Calculated properties

r²SCAN predicts that Ca5Al in Pnma has an E_form of -0.1 eV atom⁻¹.
HSE06 + spin-orbit coupling gives In2SiTe in I-42d an undoped a-axis Seebeck coefficient at 600 K of -577 μV K⁻¹, an undoped a-axis Seebeck coefficient at 900 K of -393 μV K⁻¹, an intrinsic Seebeck coefficient along the c axis at 600 K of -599 μV K⁻¹ and an intrinsic Seebeck coefficient along the c axis at 900 K of -398 μV K⁻¹.
r²SCAN+rVV10 shifted to the HSE06 gap gives C10H8F3LiN4O in P-1 a refractive index in the long-wavelength limit of 1.67, an electronic dielectric constant of 2.77, an index of refraction n for 589 nm light of 1.70, a long-wavelength Δn of 0.300, a double refraction for 589 nm light of 0.332 and a reciprocal dispersive power of 25.
PBE0 gives a nearest-neighbor V_{O}–N_{O} pair in MgO (remark: N_O–v_O(+5) may not be converged) an E_bind for N_{O} (q = +3) + V_{O} (q = +2) → (N_{O}-V_{O}) (q = +5) (isolated defects minus complex) of -1.02 eV.
GGA-PBEsol gives MgCd2Te3 in C2 (sheared by +3% between the [100] and [010] axes) an E_strain of 1.248 meV/atom and a τ of 0.444 GPa.
r²SCAN predicts that NiHf2N3 in C2/m (remark: the magnetic order is undecided) has a net magnetic moment μ of 0.2 μB per atom.
r²SCAN gives NaBiHf2O6 in R3 a lowest Γ-point phonon frequency excluding acoustic modes (imaginary reported as negative) of 100.5 1/cm, a mean high-frequency relative permittivity of 4.614, a polarization-averaged long-wavelength refractive index of 2.148 and a Δn (ne − no) of -0.082.
r²SCAN gives Ti2VCuN in P4/mmm a Re εr at 633 nm wavelength of 5.6 and an imaginary part of the dielectric function at 633 nm of 25.
r²SCAN+rVV10 gives the hexagonal Mo2GaC(0001)/monoclinic MnPS3(001) interface (remark: this method failed a lab check: work of separation) an ideal work of separation (W_sep) of 2.44 J m⁻².
r²SCAN shifted to the HSE06 gap gives TbDyCu2O4 in P-3m1 (remark: 4f levels left out) an optical absorption edge at 1 μm⁻¹ (direct transitions only) of 4.02 eV, a calculated optical absorption onset relative to Eg of 0.10 eV, an optical absorption edge at 10 μm⁻¹ (direct transitions only) of 4.07 eV, a linear absorption coefficient (direct transitions, 589 nm) of 0.00 per μm and a limiting efficiency of a 0.5-micrometre-thick solar cell based on the direct absorption spectrum of 0.0 %.
r²SCAN gives Hf2GeN4 in R-3 an E_form of -1.2 eV atom⁻¹.
PET-MAD-S 1.6 (machine-learned potential) gives Tl2SnPbS3 in Cm (remark: without LO-TO splitting) a maximum zone-center phonon frequency (no LO-TO splitting) of 254 1/cm.
SCAN0 gives MgCd3S3Se in P3m1 (ε_biax = +1.2% in the (0001) plane) a calculated minimum direct band gap of 2.930 eV.
HSE predicts that V on Ge's site in cristobalite-like GeSe2 in I-42d has a transition level ε(+/0) measured from the VBM of 0.11 eV, a transition level ε(+/0) measured down from the CBM of 2.35 eV, a transition level ε(0/-) measured from the VBM of 1.07 eV and a transition level ε(0/-) measured down from the CBM of 1.39 eV.
r²SCAN gives Au2O3 in Fdd2 an Au–O nearest-neighbor distance of 1.96 Å.
r²SCAN gives Sr5(AsO4)3Cl in P6_3/m a static εr of 10.
r²SCAN gives hexagonal Pt2Si a calculated VBM–CBM gap of 0.0 eV.
MN12-SX predicts that Tl2CdZnF6 in Fm-3m has a calculated VBM–CBM gap of 5.1 eV.
HSE predicts that Mg on B's site in h-BN in P63/mmc has a magnetic moment (q = +1) of 2 Bohr magnetons, a magnetic moment (q = 0) of 1 Bohr magnetons and a magnetic moment (q = -1) of 0 Bohr magnetons.
HSE predicts that TmPS in Pnma (remark: 4f levels left out) has a calculated minimum direct band gap of 0.56 eV.
r²SCAN gives PrNi2Sb2 in P4/nmm a volume of 20 Å3/atom.
r²SCAN+U predicts that Cl and O on each other's sites in Mn2(PO4)Cl in Pna21 (charge: 0) has a formation energy of a close antisite pair of 3.50 eV.
PBEsol+DMFT predicts that W substituting for Ni in BaNiO3 in P63mc (1 in 6) has a highest long-lived on-site d-electron moment in the paramagnetic (PM) phase of 1.754 Bohr magnetons and a largest instantaneous d-shell moment m_inst of 1.844 Bohr magnetons.
r²SCAN+DMFT at 600 K with a fixed double counting predicts that LaFe2Si2 in I4/mmm (double counting: fixed, bands: r2scan, kelvin: 600) has a spectral weight on magnetic ions normalised to the total at the poorer edge of the DMFT energy gap, assigned 0 if there is no gap or a broad band sets it of 0.00 %.